Simulation summary

formula & symmetry & functional & result \\
\hline
Rb$_2$ZnAsH & P2$_1$/m, monoclinic & r2SCAN+rVV10 & energy above hull (E$_{hull}$) 27 meV atom⁻¹; E$_{coh}$ 2.20 eV atom⁻¹; crystallographic density D$_x$ 3.74 g cm⁻³ \\
Zn$_3$In$_2$Se$_6$ & P3m1, trigonal & r2SCAN+rVV10 & energy above hull (E$_{hull}$) 66 meV atom⁻¹; E$_{coh}$ 3.12 eV atom⁻¹; crystallographic density D$_x$ 5.53 g cm⁻³ \\
Li2MgFeF6 & P1 & r2SCAN+U & energy above hull (E$_{hull}$) 24 meV atom⁻¹; crystallographic density D$_x$ 3.36 g cm⁻³ \\
SrCaNiWO6 & Pc & r2SCAN+U & energy above hull (E$_{hull}$) 12 meV atom⁻¹; crystallographic density D$_x$ 6.49 g cm⁻³ \\